{"formula": "Al2GeO4F2", "sg": "Pnma", "case": "Al vacancy", "xc": "r2SCAN with HSE06 band edges", "triple acceptor level (3-/2-) above Ev [eV]": 3.93, "triple acceptor level (3-/2-) below Ec [eV]": 2.54}